DFT results

Crystal  Space group  Case  Functional  Result
TlVAsI6  P312, #149  -  r2SCAN+U+rVV10  energy above hull 49 meV/atom; density 5.22 g/cm³; formation energy with spin-orbit coupling -0.433 eV/atom
HfGe5  Cmcm, #63  NSP calculation  DFT-r2SCAN  computed band gap 0.0 eV